## LuTiO3 (Pnma)
HSE results
calculated electronic band gap: 2.26 eV

## YAuS$_2$ (#194)
HSE results
calculated electronic band gap: 2.59 eV

## YAg$_2$IO$_6$ (#148)
HSE results
calculated electronic band gap: 2.95 eV

## Ba$_2$Zn$_2$(PO$_4$)$_2$(TeO$_3$) (#14)
r²SCAN results
calculated electronic band gap: 4.66 eV

## BaPbCu$_2$F$_8$ (#97)
HSE results
calculated electronic band gap: 4.82 eV

## Ba$_8$Sb$_4$H$_2$O (#139)
HSE results
calculated electronic band gap: 1.14 eV

## Fr8ZrSnTe8 (Amm2)
HSE results
calculated electronic band gap: 2.18 eV

## MgZn3Se3Te (Pmm2)
GGA-PBEsol results
calculated electronic band gap: 1.17 eV

## Am8Sb3O8 (C2/m)
r²SCAN results
calculated electronic band gap: 0.00 eV

## AgPbOBr (#129)
GW (G0W0 from r2SCAN) results
calculated electronic band gap: 1.52 eV

## In$_3$Sc$_2$N$_5$ (#12), +1% uniaxial strain parallel to [001]
GGA-PBEsol results
calculated electronic band gap: 1.32 eV

## cinnabar (HgS)
HSE results
calculated electronic band gap: 2.21 eV
measured: band gap = 2.0 eV (red form)

## PaPdCu$_4$ (#216)
r²SCAN results
calculated electronic band gap: 0.00 eV

## CaPbSn2Cl8 (P-1)
HSE results
calculated electronic band gap: 4.06 eV

## Li$_4$TeO$_5$ (#2)
GW (G0W0 from r2SCAN) results
calculated electronic band gap: 6.12 eV

## CsYFe4As4 (P4/mmm)
r²SCAN results
calculated electronic band gap: 0.00 eV